Calculated properties

Task: estimate the LDA result for orthorhombic ordered Sn0.5Ge0.5Se0.5Te0.5 (Pmn2_1, No. 31).
Answer: lowest Γ-point phonon frequency excluding acoustic modes (imaginary reported as negative) 19.72 cm⁻¹

Q: What does r²SCAN give for cubic AlTaO4 (aluminum orthotantalate) (F-43m, No. 216)?
A: The lowest Γ-point phonon frequency excluding acoustic modes (imaginary reported as negative) is 48.56 cm⁻¹.

Task: estimate the r2SCAN+D3(BJ)-ATM result for Th2NAsO (P3m1).
Answer: lowest Γ-point phonon frequency excluding acoustic modes (imaginary reported as negative) 92.29 cm⁻¹, average high-frequency dielectric constant 8.652 and n_avg (long-wavelength limit, mean over directions) 2.942

Q: What does PET-OMat-S (machine-learned potential) give for AlCrNi2C (P4/mmm)?
A: The lowest Γ-point phonon frequency excluding acoustic modes (imaginary reported as negative) is 104.8 cm⁻¹.

Task: estimate the r²SCAN result for tetragonal CuKO (I4/mmm, No. 139) (-1.5% biaxial strain parallel to (001)).
Answer: lowest Γ-point phonon frequency excluding acoustic modes (imaginary reported as negative) 57.62 cm⁻¹

Q: What does HSE give for tetragonal IrLaSi3 (I4mm, No. 107)?
A: The lowest Γ-point phonon frequency excluding acoustic modes (imaginary reported as negative) is 120.7 cm⁻¹.

Q: What does PET-OMat-S (machine-learned potential) give for trigonal In6NP4As (P3m1, No. 156) (P = 2 GPa)?
A: The lowest Γ-point phonon frequency excluding acoustic modes (imaginary reported as negative) is 28.88 cm⁻¹.

Q: What does r²SCAN give for tetragonal SrRuO3 (monostrontium ruthenate) (I4/mcm, No. 140) (-0.5% biaxial strain parallel to (110))?
A: The lowest Γ-point phonon frequency excluding acoustic modes (imaginary reported as negative) is -96.74 cm⁻¹.

Q: What does PET-MAD-S 1.6 (machine-learned potential) give for CuAl2-type NiTa2 (+3% biaxial strain parallel to (001))?
A: The lowest Γ-point phonon frequency excluding acoustic modes (imaginary reported as negative) is 95.41 cm⁻¹.

Task: estimate the GGA-PBEsol result for orthorhombic ordered Cs0.5Rb0.5Te (Pmc2_1, No. 26) ((001) in-plane biaxial strain of +2%, no out-of-plane cell relaxation).
Answer: lowest Γ-point phonon frequency excluding acoustic modes (imaginary reported as negative) 21.55 cm⁻¹

Task: estimate the PET-OMAD-S (machine-learned potential) result for SrMgAl (P4/nmm).
Answer: lowest Γ-point phonon frequency excluding acoustic modes (imaginary reported as negative) 87.31 cm⁻¹

Q: What does GGA-PBEsol give for γ-CuTi (+1.2% biaxial strain parallel to (100))?
A: The lowest Γ-point phonon frequency excluding acoustic modes (imaginary reported as negative) is 180.4 cm⁻¹.

Task: estimate the r²SCAN result for monoclinic Hg2MgS3 (Cc, No. 9).
Answer: lowest Γ-point phonon frequency excluding acoustic modes (imaginary reported as negative) 22.19 cm⁻¹

Task: estimate the r2SCAN+D3(BJ) result for rhombohedral TiS2 (titanium disulphide) (R3m, No. 160).
Answer: lowest Γ-point phonon frequency excluding acoustic modes (imaginary reported as negative) 128.4 cm⁻¹

Q: What does GGA-PBEsol give for trigonal Ge3C (P3m1, No. 156)?
A: The lowest Γ-point phonon frequency excluding acoustic modes (imaginary reported as negative) is -371.2 cm⁻¹.

Q: What does GGA-PBEsol give for rhombohedral NaAsSe2 (R-3m, No. 166)?
A: The lowest Γ-point phonon frequency excluding acoustic modes (imaginary reported as negative) is 89.31 cm⁻¹, the average high-frequency dielectric constant is 14.32, the orientation-averaged phonon thermal conductivity at 300 K is 1.795 W m-1 K-1, the basal-plane (⊥ c) lattice thermal conductivity at T = 300 K is 2.113 W m-1 K-1, the c-axis lattice thermal conductivity at 300 K is 1.161 W m-1 K-1 and the average lattice thermal conductivity of the isotopically pure crystal at 300 K is 1.803 W m-1 K-1.

Task: estimate the PET-OMAD-S (machine-learned potential) result for BaCaMg (P4/nmm).
Answer: lowest Γ-point phonon frequency excluding acoustic modes (imaginary reported as negative) 38.77 cm⁻¹

Task: estimate the HSE result for tetragonal CdBeGe2As4 (I-4, No. 82).
Answer: lowest Γ-point phonon frequency excluding acoustic modes (imaginary reported as negative) 72.83 cm⁻¹

Q: What does PET-OMAD-S (machine-learned potential) give for Al5P2As3 (Cm)?
A: The lowest Γ-point phonon frequency excluding acoustic modes (imaginary reported as negative) is 78.48 cm⁻¹.

Task: estimate the GGA-PBEsol result for orthorhombic Co2MoTa (Cmmm, No. 65).
Answer: lowest Γ-point phonon frequency excluding acoustic modes (imaginary reported as negative) 65.11 cm⁻¹, electron-phonon coupling parameter 0.612 and electron mean free path λ (300 K) 4.617 nm

Task: estimate the GGA-PBEsol result for Ba2Ga (I4/mmm).
Answer: lowest Γ-point phonon frequency excluding acoustic modes (imaginary reported as negative) 63.65 cm⁻¹, ab-plane electron-phonon resistivity at 300 K 27.49 μΩ·cm, phonon-limited electrical resistivity ρ_c at 300 K 82.82 μΩ·cm, electron-phonon coupling parameter 0.386 and electron mean free path λ (300 K) 6.343 nm

Task: estimate the GGA-PBEsol result for rhombohedral ordered In0.5Al0.5P0.75Sb0.25 (R3m, No. 160) (+2% biaxial strain parallel to (11-20)).
Answer: lowest Γ-point phonon frequency excluding acoustic modes (imaginary reported as negative) 42.69 cm⁻¹

Q: What does GGA-PBEsol give for trigonal Hg5Be3S6Se2 (P3m1, No. 156)?
A: The lowest Γ-point phonon frequency excluding acoustic modes (imaginary reported as negative) is 10.78 cm⁻¹.

Task: estimate the HSE result for cubic Y3MgC (Pm-3m, No. 221) ([110] axis strained by +3%, remaining dimensions unchanged).
Answer: lowest Γ-point phonon frequency excluding acoustic modes (imaginary reported as negative) 91.63 cm⁻¹